Mg₆Ni₃Mn₂O₁₂ in C2, temperature: 300 by HSE06 -> relative contribution of four-phonon processes to the scattering of heat-carrying modes at 300 K, from the Boltzmann transport equation with HSE06 3.4 %, phonon mean free path at 50% cumulative lattice thermal conductivity at 300 K (BTE, HSE06) 50.7 nm